First-principles data

According to LDA, Pd5Al3 in Cmmm has a V/N of 14 A^3/atom.
According to r2SCAN, the AsGa4P3(100) surface in P-43m, #215 (a half layer of Ga termination above 2 P, from the bulk band edges) has a surface electron affinity of 3.5 eV.
According to r2SCAN, MoNiRu2 in P4/mmm has an absorption cross section per unit volume of a small sphere in water from 400 to 700 nm of 6.1 μm²/μm³ and an absorption cross section per unit volume of a small sphere in water from 700 to 1350 nm of 2.1 μm²/μm³.
According to r2SCAN, AlKO12P4 in C2/m, #12 (at 300 K) has a cubic anharmonic force as a percentage of the harmonic force at classical thermal displacements of 12.
According to r2SCAN, molybdenum iridium silicide (MoIr2Si3) in Pmc21, #26 has an interband ε_2 averaged over 800–2500 nm of 29.
According to r²SCAN+rVV10, NaTaW2N4 in R-3m has a mass per unit volume of 12.40 g/cm3, a decomposition energy (negative if stable) of 28 meV atom⁻¹, a cohesive energy of 6.50 eV per atom and a N(E_F) of 0.17 per eV per atom.
At the rVV10 level, GeHgS in P3m1, #156 (remark: without LO-TO splitting) shows a highest phonon wavenumber at q = 0 (without LO–TO splitting) of 342 cm⁻¹.
According to r2SCAN, lithium lead fluoride (Li3PbF7) in Cm, #8 has a formation energy relative to the convex hull of 71 meV atom⁻¹, a cohesive energy of 3.91 eV per atom, a mass per unit volume of 4.78 g/cm3 and a spin-orbit-corrected formation energy per atom of -2.635 eV per atom.